Simulation summary

With GGA-PBEsol, we obtain for CoCu2 (P21/m, #11) (remark: not the ground state) a unit cell volume of 65.80 Å³ and a number of formula units Z of 2.

With r2SCAN+rVV10, we obtain for tin sesquiselenide (Sn2Se3) (C2/m, #12) a unit cell volume (20 atoms) of 564.2 Å³.

Calculations on AgBaLuSe3 (Cmcm, #63) with GGA-PBEsol yield a unit cell volume of 607.8 Å³ and a number of atoms in the cell of 24.

Calculations on PoSZr (Pnma, #62) with DFT-LDA yield a unit cell volume of 314.1 Å³, a number of atoms in the cell of 12 and a volume per atom of 26.18 Å³.

Calculations on AgBa2BrO2 (R-3m, #166) with GGA-PBEsol yield a unit cell volume (hexagonal axes, Z = 3) of 470.8 Å³ and a volume per atom of 26.16 Å³.

With HSE06+D3(BJ), we obtain for GeS3Se3Sn2 (P3m1, #156) a unit cell volume (9 atoms) of 199.2 Å³.

Calculations on Fe2O6Sr (P-31m, #162) with AM05 (remark: not the ground state) yield a unit cell volume of 111.2 Å³ and a number of formula units Z of 1.

Calculations on ZnRu2O5 (C2/c) with r²SCAN yield a unit cell volume (32 atoms) of 345.6 Å³.

Calculations on Sn3Si7 (Imm2) with GGA-PBE yield a unit cell volume of 494.0 Å³ and a number of formula units Z of 2.

With r2SCAN+rVV10, we obtain for Cs2FeGeTe4 (I-42m, #121) a unit cell volume of 585.4 Å³ and a number of atoms in the cell of 16.

Calculations on Sc3Ru2Ga (P4/mmm) with HSE yield a unit cell volume of 102.8 Å³ and a number of atoms in the cell of 6.

Calculations on VCuGa2 (P4/mmm) with r2SCAN+D3(BJ)-ATM yield a unit cell volume (Z = 1) of 52.76 Å³.